compound & symmetry & method & result \\
\hline
KNiUTe3 & Cmcm & r2SCAN+rVV10 & partial DOS of Ni 3d states at EF per eV and Ni atom 0.60; partial DOS of U 6d states at EF per eV and U atom 0.11; partial DOS of U 5f states at EF per eV and U atom 0.74; partial DOS of Te 5s states at EF per eV and Te atom 0.003; partial DOS of Te 5p states at EF per eV and Te atom 0.11 \\
orthorhombic Pt3La2 & Fdd2, no. 43 & r²SCAN & partial DOS of La 5d states at EF per eV and La atom 0.53; partial DOS of La 4f states at EF per eV and La atom 0.051; partial DOS of Pt 5d states at EF per eV and Pt atom 0.16 \\
Cu3Mn4S8 & Cm & r²SCAN & partial DOS of Cu 3d states at EF per eV and Cu atom 0.26; partial DOS of Mn 3d states at EF per eV and Mn atom 0.14; partial DOS of S 3p states at EF per eV and S atom 0.25 \\
orthorhombic Ta3Cu2S6 & Cmc21, no. 36 & r²SCAN & partial DOS of Cu 3d states at EF per eV and Cu atom 0.13; partial DOS of Ta 5d states at EF per eV and Ta atom 0.63; partial DOS of S 3p states at EF per eV and S atom 0.087 \\
ThNi2B2C & I4/mmm & r²SCAN & partial DOS of Th 6d states at EF per eV and Th atom 0.69; partial DOS of Th 5f states at EF per eV and Th atom 0.31; partial DOS of Ni 3d states at EF per eV and Ni atom 0.64; partial DOS of B 2p states at EF per eV and B atom 0.24; partial DOS of C 2p states at EF per eV and C atom 0.096 \\
hexagonal Al3PtZr2 & P63/mmc, no. 194 & r²SCAN & partial DOS of Zr 4d states at EF per eV and Zr atom 1.09; partial DOS of Pt 5d states at EF per eV and Pt atom 0.28; partial DOS of Al 3p states at EF per eV and Al atom 0.20 \\
monoclinic Ir2Y5 & C2/c, no. 15 & r²SCAN & partial DOS of Y 4d states at EF per eV and Y atom 0.99; partial DOS of Ir 5d states at EF per eV and Ir atom 0.19 \\
monoclinic AmAg5Ra2S6 & C2/m, no. 12 & r²SCAN & partial DOS of Ag 4d states at EF per eV and Ag atom 0.018; partial DOS of Ra 6d states at EF per eV and Ra atom 0.014; partial DOS of Am 6d states at EF per eV and Am atom 0.005; partial DOS of Am 5f states at EF per eV and Am atom 1.37; partial DOS of S 3p states at EF per eV and S atom 0.081 \\
tetragonal AlAu6Ge & I4/mmm, no. 139 & r²SCAN & partial DOS of Au 5d states at EF per eV and Au atom 0.083; partial DOS of Al 3p states at EF per eV and Al atom 0.30; partial DOS of Ge 4s states at EF per eV and Ge atom 0.027; partial DOS of Ge 4p states at EF per eV and Ge atom 0.40 \\
monoclinic Y4GeAsS2 & P2/m, no. 10 & r²SCAN & partial DOS of Y 4d states at EF per eV and Y atom 0.33; partial DOS of Ge 4s states at EF per eV and Ge atom 0.001; partial DOS of Ge 4p states at EF per eV and Ge atom 0.11; partial DOS of As 4s states at EF per eV and As atom 0.002; partial DOS of As 4p states at EF per eV and As atom 0.063; partial DOS of S 3p states at EF per eV and S atom 0.046 \\
NaBa2O & Cmme & r2SCAN+rVV10 & partial DOS of Ba 5d states at EF per eV and Ba atom 0.50; partial DOS of O 2p states at EF per eV and O atom 0.042 \\
Ti5GeSb2 & I4/mcm & r²SCAN & partial DOS of Ti 3d states at EF per eV and Ti atom 1.15; partial DOS of Ge 4s states at EF per eV and Ge atom 0.003; partial DOS of Ge 4p states at EF per eV and Ge atom 0.092; partial DOS of Sb 5s states at EF per eV and Sb atom 0.008; partial DOS of Sb 5p states at EF per eV and Sb atom 0.068 \\
tetragonal AgZrHf2N & P4/mmm, no. 123 & r²SCAN & partial DOS of Hf 5d states at EF per eV and Hf atom 0.62; partial DOS of Zr 4d states at EF per eV and Zr atom 0.68; partial DOS of Ag 4d states at EF per eV and Ag atom 0.10; partial DOS of N 2p states at EF per eV and N atom 0.046 \\
La2NiPN & P21/m & r²SCAN & partial DOS of La 5d states at EF per eV and La atom 0.32; partial DOS of La 4f states at EF per eV and La atom 0.036; partial DOS of Ni 3d states at EF per eV and Ni atom 0.30; partial DOS of P 3p states at EF per eV and P atom 0.096; partial DOS of N 2p states at EF per eV and N atom 0.080 \\
La2CuAu3Al4 & P-4m2 & r²SCAN & partial DOS of La 5d states at EF per eV and La atom 1.07; partial DOS of La 4f states at EF per eV and La atom 0.093; partial DOS of Cu 3d states at EF per eV and Cu atom 0.14; partial DOS of Au 5d states at EF per eV and Au atom 0.11; partial DOS of Al 3p states at EF per eV and Al atom 0.53 \\
triclinic Bi4MgP8O28 & P1, no. 1 & r²SCAN & partial DOS of Bi 6s states at EF per eV and Bi atom 0.37; partial DOS of Bi 6p states at EF per eV and Bi atom 0.031; partial DOS of P 3p states at EF per eV and P atom 0.012; partial DOS of O 2p states at EF per eV and O atom 0.23 \\